{"formula": "Cs2GeXeF6", "sg": "I4/mmm", "xc": "r2SCAN+rVV10", "cell volume (20 atoms) [Å³]": 435.0}
{"formula": "BaFeON", "sg": "P31", "xc": "r2SCAN+rVV10", "cell volume V [Å³]": 198.4, "number of formula units Z": 3}
{"formula": "Mn4FeIr", "sg": "P4/mmm", "xc": "r2SCAN", "conventional cell volume [Å³]": 80.82, "number of atoms in the cell": 6}
{"formula": "K2Tl8Se5", "sg": "P1", "xc": "r2SCAN+rVV10", "conventional cell volume [Å³]": 465.2, "number of formula units Z": 1, "volume per atom [Å³]": 31.01}
{"formula": "LiMgB3", "sg": "R-3m", "xc": "r2SCAN", "volume of the conventional unit cell (hexagonal axes) [Å³]": 317.1, "number of formula units Z": 6}
{"formula": "Sn3STe2", "sg": "P-3m1", "xc": "PBEsol", "unit cell volume [Å³]": 170.3, "number of atoms in the cell": 6, "volume per atom [Å³]": 28.38}
{"formula": "Al2NP", "sg": "P3m1", "xc": "PBE", "cell volume (4 atoms) [Å³]": 61.03}
{"formula": "YAl3C3", "sg": "R3m", "xc": "r2SCAN", "unit-cell volume (hexagonal axes, 21 atoms) [Å³]": 264.2}
{"formula": "Ba2LaZrO6", "sg": "C2/m", "xc": "r2SCAN", "unit cell volume (Z = 2) [Å³]": 336.4}
{"formula": "Au5In2Sb2", "sg": "P-3m1", "xc": "PET-OMat-S (machine-learned potential)", "remark": "doubtful: it relaxed to a cell whose proportions differ from the given one's by over 8%", "conventional cell volume (Z = 1) [Å³]": 209.4}
{"formula": "LaCoGe2Si", "sg": "Fmm2", "xc": "mBEEF", "unit cell volume [Å³]": 349.6, "number of atoms in the cell": 20}
{"formula": "AlGa3P2As2", "sg": "P-1", "xc": "GFN1-xTB (tight binding)", "unit-cell volume [Å³]": 384.4, "number of atoms in the cell": 16}
{"formula": "NbC", "sg": "F-43m", "xc": "PBEsol", "unit cell volume (Z = 4) [Å³]": 110.1, "volume per atom [Å³]": 13.76}
{"formula": "MgGa2S4", "sg": "P-42m", "xc": "PBEsol+D3(BJ)-ATM", "volume of the unit cell (Z = 1) [Å³]": 146.2}
{"formula": "Na4Mg2Zn2SbAs3", "sg": "Fmm2", "xc": "HSE06", "unit cell volume [Å³]": 1104, "number of formula units Z": 4, "volume per atom [Å³]": 23.00}
{"formula": "tetragonal CHN", "xc": "HSE06+D3", "remark": "doubtful: two programs disagree under rVV10", "conventional cell volume [Å³]": 83.20, "number of formula units Z": 2, "volume per atom [Å³]": 13.87}